crystal	symmetry	system	functional	remark	result
α-WO3	P4/nmm	-	HSE06 hybrid DFT	doubtful: two programs disagree under PBEsol	mean distance to the nearest neighbour 1.816 Å; shortest distance from W to its first shell of neighbours 1.739 Å; longest distance from W to its first shell of neighbours 2.218 Å
PdSn	P6_3/mmc	fixed AuSn cell	r2SCAN meta-GGA	-	mean distance to the nearest neighbour 2.838 Å; mean distance from the Pd site to its 8 nearest neighbours 2.858 Å
GeSi7	I-42m	(001)-plane biaxial strain: +3%, cell clamped out of plane	r2SCAN meta-GGA	-	mean distance to the nearest neighbour 2.406 Å; shortest distance from Ge to its first shell of neighbours 2.446 Å; longest distance from Ge to its first shell of neighbours 2.446 Å
Nb10CoRh	C2/m	(100)-plane biaxial strain: +3%, cell clamped out of plane	GGA-PBEsol	-	mean distance to the nearest neighbour 2.802 Å; shortest distance from Co to its first shell of neighbours 2.793 Å; longest distance from Co to its first shell of neighbours 2.822 Å
AuAgCu2	Pmmm	(110)-oriented surface, 4.4 Å thick film	r2SCAN meta-GGA	-	mean distance to the nearest neighbour 2.630 Å; distance between the film's outermost nuclei 2.497 Å; shortest distance between two atoms 2.565 Å
Mo5Ru3	P4/mmm	fixed Ta5Ru3 cell	r2SCAN meta-GGA	-	mean distance to the nearest neighbour 2.710 Å; mean distance from the Mo site to its first shell of neighbours 2.919 Å
ScTi2N3	P-3m1	fixed ScHf2N3 cell	r2SCAN meta-GGA	-	mean distance to the nearest neighbour 2.243 Å; mean distance from the Ti site to its 6 nearest neighbours 2.233 Å
AuF	I4_1/amd	-	r2SCAN meta-GGA	doubtful	mean distance to the nearest neighbour 2.072 Å; lattice constant c 7.219 Å; mean distance from the F site to its 2 nearest neighbours 2.072 Å